revPBE predicts that EuRu4Sb12 in Im-3 has a conventional cell volume of 842.5 Å³ and a number of atoms in the cell of 34.
r2SCAN+U predicts that Ba2CrWO6 in I4/mmm has a conventional cell volume of 276.2 Å³, a number of formula units Z of 2 and a volume per atom of 13.81 Å³.
DFT-LDA predicts that A15 V3Ni has a conventional cell volume (Z = 2) of 95.26 Å³.
MACE-MPA-0 (machine-learned potential) gives Ba4Al3InSn4H4 in P3m1 a conventional cell volume of 399.6 Å³ and a number of atoms in the cell of 16.
MACE-MPA-0 (machine-learned potential) predicts that Zr6RhNi in Pm-3 has a conventional cell volume of 159.3 Å³ and a number of atoms in the cell of 8.
DFT (PBEsol) gives TaMn in Pm-3m a conventional cell volume (2 atoms) of 27.70 Å³.
r2SCAN meta-GGA predicts that CaAl2ZrO6 in R3 has a conventional cell volume (hexagonal axes) of 303.9 Å³ and a number of atoms in the cell of 30.
mBEEF predicts that Ti2MoAl in P4/mmm has a conventional cell volume of 63.26 Å³, a number of atoms in the cell of 4 and a volume per atom of 15.81 Å³.
DFT (PBEsol) gives LaY2PS2 in P1 a conventional cell volume of 268.4 Å³ and a number of atoms in the cell of 12.
r2SCAN meta-GGA gives CsLaCu2Sb2 in P-3m1 a conventional cell volume (Z = 1) of 177.7 Å³.
DFT (PBEsol) predicts that InAl3Sb4 in Fmmm has a conventional cell volume of 777.0 Å³, a number of formula units Z of 4 and a volume per atom of 24.28 Å³.
r2SCAN+rVV10 predicts that SrErInBr6 in P-31c has a conventional cell volume (Z = 2) of 656.8 Å³.